PuPd6Hg [P4/mmm] | DFT-r2SCAN | energy above the hull (EAH): 0.0 meV per atom | atomisation energy per atom: 4.01 eV per atom | N(E_F): 0.38 per eV per atom | bare Sommerfeld coefficient: 7.20 mJ/(mol K²) | density: 13.38 g/cm3 | DFT+SOC formation energy: -0.498 eV per atom
Sc6Rh5Au [Cmmm] | DFT-r2SCAN | energy above the hull (EAH): 35 meV per atom | atomisation energy per atom: 5.57 eV per atom | N(E_F): 0.51 per eV per atom | bare Sommerfeld coefficient: 14.4 mJ/(mol K²) | density: 7.98 g/cm3 | DFT+SOC formation energy: -1.008 eV per atom
ScZr4Ru [C2/m] | DFT-r2SCAN | energy above the hull (EAH): 55 meV per atom | atomisation energy per atom: 5.72 eV per atom | N(E_F): 0.78 per eV per atom | bare Sommerfeld coefficient: 11.04 mJ/(mol K²) | density: 6.68 g/cm3
Co₉WTa₂ [P4/mmm, no. 123] | DFT-r2SCAN | energy above the hull (EAH): 59 meV per atom | atomisation energy per atom: 5.55 eV per atom | N(E_F): 0.47 per eV per atom | bare Sommerfeld coefficient: 13.3 mJ/(mol K²) | density: 12.77 g/cm3 | DFT+SOC formation energy: -0.013 eV per atom